Computed values

With r²SCAN+rVV10, we obtain for AsBr5Fr2 (space group I4mm, tetragonal) a heat of formation of -1.27 eV/atom.

With SCAN+rVV10, we obtain for Ga5InSb6 (space group P31m, trigonal) a heat of formation of -0.12 eV/atom.

With r2SCAN, we obtain for RbYSSe (space group R3m) a heat of formation of -2.11 eV/atom.

With r2SCAN, we obtain for Sc4Ir7Ge6 (space group Im-3m) a heat of formation of -0.93 eV/atom.

Calculations on Sb2ScSi2Zr (space group P4mm, tetragonal) with HSE06 yield a heat of formation of -0.59 eV/atom.

With r2SCAN, we obtain for AlGeZr6 (space group Cm, monoclinic) a heat of formation of -0.42 eV/atom.

With r²SCAN+U, we obtain for FeMoO7V (space group P-1, triclinic) a heat of formation of -2.00 eV/atom.

With r2SCAN, we obtain for AgCN6O2 (space group P2/c, monoclinic) a heat of formation of 0.35 eV/atom.

With r2SCAN, we obtain for Ce2N6NbRe (space group P2_1/c, monoclinic) a heat of formation of -1.18 eV/atom.

With r²SCAN+U+rVV10, we obtain for NiRe2O8 (nickel perrhenate) (space group C2/m, monoclinic) a heat of formation of -1.70 eV/atom.

Calculations on NiPdRh4Zr2 (space group Cmmm, orthorhombic) with MACE-MPA-0 (machine-learned potential) yield a heat of formation of -0.67 eV/atom.

Calculations on KInAs (space group C2/m) with r²SCAN+rVV10 yield a heat of formation of -0.57 eV/atom.

With r²SCAN+rVV10, we obtain for CrO3 (space group Pmc21) a heat of formation of -1.61 eV/atom. As measured, CrO3 (Ama2) has a formation enthalpy of -589.5 kJ/mol (298.15 K).

Calculations on Ag2Br8NpSr (space group P-1, triclinic) with r²SCAN+U yield a heat of formation of -1.41 eV/atom.

With PET-MAD-S 1.6 (machine-learned potential), we obtain for AlCTaZr (space group Cm, monoclinic) a heat of formation of -0.65 eV/atom.

Calculations on ordered Ba0.8125Ca0.1875 (space group Amm2, orthorhombic) with r2SCAN yield a heat of formation of -0.03 eV/atom.

Calculations on BiGeLaN2O2 (space group P3m1, trigonal) with MACE-MPA-0 (machine-learned potential) yield a heat of formation of -1.05 eV/atom.

With PET-MAD-S 1.6 (machine-learned potential), we obtain for Al2INaS3 (space group Cm, monoclinic) a heat of formation of -1.30 eV/atom.

With r2SCAN, we obtain for AuRhZn4 (space group Immm, orthorhombic) a heat of formation of -0.26 eV/atom.

With r²SCAN+rVV10, we obtain for IrMo2Rh (space group I4/mmm, tetragonal) a heat of formation of -0.26 eV/atom.

Calculations on Y3Cu2CmO8 (space group P4mm, tetragonal) with r²SCAN+U yield a heat of formation of -2.97 eV/atom.

With r2SCAN, we obtain for CoO6Sr4 (space group R-3c, rhombohedral) a heat of formation of -2.50 eV/atom.

With r2SCAN, we obtain for N4Sc4Ti (space group I4/m, tetragonal) a heat of formation of -1.88 eV/atom.

Calculations on Al4Bi2InSb3 (space group R3m, rhombohedral) with HSE06+D3 yield a heat of formation of -0.06 eV/atom.

With r2SCAN, we obtain for CoTi4W (space group Cmmm, orthorhombic) a heat of formation of -0.03 eV/atom.

With r2SCAN, we obtain for ordered YTe0.25S0.75 (space group P6_3/mmc, hexagonal) a heat of formation of -2.10 eV/atom.

Calculations on GeSc2Se4 (space group C2/m, monoclinic) with r²SCAN+rVV10 yield a heat of formation of -1.41 eV/atom.

Calculations on Ba2C6O (space group P-3m1, trigonal) with r2SCAN yield a heat of formation of -0.68 eV/atom.

With r2SCAN, we obtain for stannite Cu2HgGeS4 (space group I-42m) a heat of formation of -0.40 eV/atom.

Calculations on HgSe2·2NH3 (space group P-1, triclinic) with r²SCAN+rVV10 yield a heat of formation of -0.26 eV/atom.

Calculations on C3CuTa2Zr2 (space group P6_3/mmc, hexagonal) with r2SCAN yield a heat of formation of -0.63 eV/atom.

With SevenNet-l3i5+D3(BJ) (machine-learned potential), we obtain for Cl5H2In (space group P1, triclinic) a heat of formation of -0.84 eV/atom.